DFT results

| Formula | Space group | Case | Method | Result |
|---|---|---|---|---|
| Cs5Ga3Se7 | C2/m | - | r²SCAN+rVV10 | ΔEf -1.24 eV per atom |
| Ca2RuGa3 | R-3m | - | PBEsol | resistivity–mean free path product in the basal plane 13.23 10⁻¹⁶ Ω m²; bulk resistivity × MFP, c direction 16.40 10⁻¹⁶ Ω m²; ν_VRH 0.243; isotropic aggregate VP 5.139 km/s; polycrystalline transverse sound velocity 2.994 km/s; Debye temperature from elastic constants 374.0 K |
| B1 Cs1 Ga1 H1 O9 P2 | P2₁/c | - | HSE06 | calculated energy gap 6.89 eV |
| At1 K1 O8 S2 | C2/m | - | r²SCAN | electron DOS effective mass 11 m0; effective conduction band density of states (300 K) 9e+20 per cm³; CB1–CB2 separation 0.45 eV; hole effective mass mp* 8.1 m0; m*_DOS,h 11 m0; effective density of states at the valence band edge at 300 K 9.7e+20 per cm³ |
| Sc-Fe-Co compound Sc₆FeCo | I4/mmm | - | r²SCAN | unscreened Drude plasma energy 2.59 eV; minimum unscreened plasma energy over polarizations 2.30 eV; lowest plasmon excitation energy 13.07 eV; solar-weighted absorptance of an optically thick sample 47 %; daylight transmission at 10 nm thickness 30 %; hyperbolic spectral bandwidth Δ(ħω) 0.00 eV |
| barium scandium telluride Ba₃ScTe₅ | P6₃/mcm | holes in the valence band | HSE06+SOC | absolute Seebeck coefficient S(T = 300 K) at doping level N = 1e+18 cm⁻³ -1 μV/K; absolute Seebeck coefficient S(T = 300 K) at doping level N = 1e+19 cm⁻³ -1 μV/K; absolute Seebeck coefficient S(T = 300 K) at doping level N = 1e+20 cm⁻³ -2 μV/K; absolute Seebeck coefficient S(T = 300 K) at doping level N = 1e+21 cm⁻³ 0 μV/K |
| La-Y-Al compound LaYAl₂ | Amm2 | on the lattice of LaYGa2 | PBEsol | average DOS within approximately ±0.2 eV of the Fermi level 0.972 states/eV per atom; ⟨vF⟩ 2.320 10⁵ m/s; polarization-averaged intraband plasma energy 2.484 eV; bulk resistivity × MFP, directional mean 23.07 10⁻¹⁶ Ω m² |
| copper chromium sulfide CuCr₅S₈ | F4̄3m | - | Meep, on r²SCAN | wire-grid polarisation extinction ratio for 365 nm light 21.0 dB; wire-grid transmission for the passed polarisation at 365 nm 68 % |